Simulation summary

When orthorhombic Co₂Cs₂O₅ (space group Cmc2₁, orthorhombic) is calculated with r²SCAN+U, the density is 4.43 g/cm³.

When monoclinic AlNaSiO₄ (space group Pc, monoclinic) is calculated with r²SCAN+rVV10, the density is 2.56 g/cm³, the energy above competing phases is 5 meV/atom and the cohesive energy is 6.01 eV/atom. In experiments on AlNaSiO4 (nepheline, P63), the density is 2.6 g/cm³ (printed as specific gravity).

When YAuSn (space group P63mc) is calculated with r²SCAN, the density is 9.51 g/cm³, the energy above competing phases is 51 meV/atom, the cohesive energy is 4.51 eV/atom and the states at Fermi level is 0.12 per eV per atom.

When LaAuGe (space group I41md) is calculated with r²SCAN, the density is 9.34 g/cm³, the energy above competing phases is 41 meV/atom, the cohesive energy is 4.68 eV/atom and the states at Fermi level is 0.63 per eV per atom.

We ran r²SCAN on tetragonal Ru₂LaC₂ (space group I4/mmm, tetragonal) and found that its density is 8.26 g/cm³, its cohesive energy is 6.42 eV/atom and its states at Fermi level is 0.42 per eV per atom.

We ran r²SCAN+D4 on triclinic tellurium chloride pentafluoride (TeClF₅) (space group P1̄, triclinic) and found that its density is 3.48 g/cm³.

We ran r²SCAN+rVV10 on trigonal Sr₂PoBr₂ (space group P3̄m1, trigonal) and found that its density is 5.05 g/cm³, its energy above competing phases is 25 meV/atom and its cohesive energy is 3.99 eV/atom.

When Co2BeSi (space group P4/mmm) is calculated with r²SCAN, the density is 6.81 g/cm³, the energy above competing phases is 49 meV/atom, the cohesive energy is 4.93 eV/atom and the states at Fermi level is 0.21 per eV per atom.

We ran r²SCAN on hexagonal sodium diselenide (NaSe) (space group P6₃/mmc, hexagonal) and found that its density is 3.35 g/cm³, its energy above competing phases is -21 meV/atom and its cohesive energy is 2.80 eV/atom. Experiment gives NaSe (P63/mmc) a density of 3.35 g/cm³ (Li2O2 type).

We ran r²SCAN on Ti5CSb3 (space group P63/mcm) and found that its density is 6.76 g/cm³, its cohesive energy is 4.96 eV/atom and its states at Fermi level is 0.84 per eV per atom.

When Na2ThF6 (space group P-3) is calculated with r²SCAN, the density is 5.42 g/cm³, the energy above competing phases is 7 meV/atom and the cohesive energy is 5.31 eV/atom.

We ran r²SCAN+rVV10 on monoclinic HgCuPS₄ (space group Pc, monoclinic) and found that its density is 4.98 g/cm³, its energy above competing phases is -6 meV/atom and its cohesive energy is 3.27 eV/atom.

When tetragonal Ca₂Sr (space group I4/mmm, tetragonal) is calculated with r²SCAN, the density is 1.96 g/cm³, the energy above competing phases is 16 meV/atom and the states at Fermi level is 1.32 per eV per atom.

When hexagonal Ag₅Sc₆Li₃Si₄ (space group P6̄2m, hexagonal) is calculated with r²SCAN, the density is 4.85 g/cm³, the energy above competing phases is 73 meV/atom, the cohesive energy is 3.89 eV/atom and the states at Fermi level is 0.50 per eV per atom.

When orthorhombic Li₂Na₂Rb₂Te₅ (space group Imm2, orthorhombic) is calculated with r²SCAN, the density is 3.98 g/cm³, the energy above competing phases is 64 meV/atom and the cohesive energy is 2.63 eV/atom.

We ran r²SCAN on CsBaPt4 (space group F-43m) and found that its density is 13.52 g/cm³, its energy above competing phases is 93 meV/atom, its cohesive energy is 4.71 eV/atom and its states at Fermi level is 0.31 per eV per atom.

We ran r²SCAN on hexagonal Sn₂In₂YbBa (space group P6̄m2, hexagonal) and found that its density is 6.84 g/cm³, its energy above competing phases is 7 meV/atom, its cohesive energy is 3.19 eV/atom and its states at Fermi level is 0.17 per eV per atom.

When cubic SnPbHf₆ (space group Pm3̄, cubic) is calculated with GGA-PBEsol, the density is 13.63 g/cm³ and the states at Fermi level is 1.32 per eV per atom.

When trigonal Tb₅O₄I₃Cl₄ (space group P3, trigonal) is calculated with r²SCAN+rVV10, the density is 5.45 g/cm³ and the energy above competing phases is 36 meV/atom.

When thenardite-type silver sulphate is calculated with r²SCAN, the density is 5.40 g/cm³ and the cohesive energy is 3.85 eV/atom. Measurements on Ag2SO4 (Fddd) find a density of 5.45 g/cm³ (orthorhombic, 302.4 K).

We ran GGA-PBE on tetragonal BeLiN (space group P4/nmm, tetragonal) and found that its density is 2.28 g/cm³ and its cohesive energy is 4.38 eV/atom.

We ran r²SCAN on Sn3Se2S4 (space group P-3m1) and found that its density is 4.58 g/cm³, its energy above competing phases is 12 meV/atom and its cohesive energy is 3.42 eV/atom.

When tetragonal GeS2 (space group I-42d) is calculated with r²SCAN+rVV10, the density is 3.25 g/cm³, the energy above competing phases is -118 meV/atom and the cohesive energy is 3.80 eV/atom. Measurements on GeS2 (phase not stated) find a density of 3.01 g/cm³ and a cohesive energy of 3.63 eV per atom (heats of formation).

We ran r²SCAN+rVV10 on tetragonal AuTlSe (space group P4/nmm, tetragonal) and found that its density is 10.96 g/cm³, its energy above competing phases is 187 meV/atom and its cohesive energy is 3.06 eV/atom.